HSEsol run on Cr₃Co (Pm3̄n, No. 223) (remark: doubtful) finished: unit-cell volume (Z = 2) = 86.32 Å³
r2SCAN meta-GGA run on AgPd₃Zn₂Si₄ (C2, No. 5) finished: unit-cell volume (20 atoms) = 328.5 Å³
MACE-MPA-0 (machine-learned potential) run on Fe₃MgSn₂ (P6/mmm, No. 191) finished: unit-cell volume (6 atoms) = 107.4 Å³
DFT (PBE) run on NdNiSb (P6₃/mmc, No. 194) finished: unit-cell volume = 137.5 Å³, number of atoms in the cell = 6
DFT (PBE) run on RaUN₃ (Pm3̄m, No. 221) finished: unit-cell volume (Z = 1) = 84.05 Å³
r²SCAN+rVV10 run on BiRh₃Te₂ (Cmcm, No. 63) finished: unit-cell volume = 481.0 Å³, number of atoms in the cell = 24, volume per atom = 20.04 Å³
DFT (PBE) run on KBiNb2O6 (Pmm2) finished: unit-cell volume = 137.0 Å³, number of atoms in the cell = 10
r²SCAN+SOC run on Zr5TiNbBi (Amm2) finished: unit-cell volume = 350.4 Å³, number of atoms in the cell = 16
SevenNet-0 (machine-learned potential) run on IrCuAl2 (P63mc) finished: unit-cell volume = 117.3 Å³, number of formula units Z = 2, volume per atom = 14.66 Å³
r2SCAN meta-GGA run on ScCo₂BSi (I4mm, No. 107) finished: unit-cell volume = 116.3 Å³, number of formula units Z = 2
MACE-MPA-0 (machine-learned potential) run on Cu₂PtNiAl₄ (P4/mmm, No. 123) finished: unit-cell volume (8 atoms) = 105.2 Å³
DFT (PBEsol) run on Li6CoCl8 (Fm-3m) finished: unit-cell volume (Z = 4) = 1042 Å³
SevenNet-0 (machine-learned potential) run on BaTi₂SnO₆ (P4/mmm, No. 123) finished: unit-cell volume = 127.4 Å³, number of atoms in the cell = 10
r2SCAN meta-GGA run on Er₅Ge₃C (P6₃/mcm, No. 193) finished: unit-cell volume = 387.7 Å³, number of atoms in the cell = 18
DFT (PBEsol) run on NiPtCl₆ (R3̄, No. 148) finished: unit-cell volume (hexagonal axes, 24 atoms) = 472.3 Å³, volume per atom = 19.68 Å³
SevenNet-l3i5 (machine-learned potential) run on Ag₄AlGa₃S₈ (C2, No. 5) finished: unit-cell volume = 706.2 Å³, number of formula units Z = 2, volume per atom = 22.07 Å³